Computed values

| Crystal | Symmetry | Functional | Result |
|---|---|---|---|
| orthorhombic AgCu<sub>5</sub>Pt<sub>4</sub> | Pmmm | r2SCAN | interband ε2 (0.5 eV) 61; interband ε2 (0.75 eV) 34; interband ε2 (1 eV) 27; interband ε2 (1.25 eV) 25; interband ε2 (1.5 eV) 23; interband ε2 (2 eV) 18 |
| C7H5NO5 | P-1 | HSE06+BSE | binding energy of the lowest direct exciton 2.834 eV; energy of the lowest bright exciton 2.557 eV |